Computed values

crystal & symmetry & system & theory & remark & surface energy [J/m²] \\
\hline
orthorhombic UBC & Cmcm & (100)-oriented surface, t_film = 7.2 Å & SG4 & doubtful: it includes the strain energy of another functional's geometry & 3.04 \\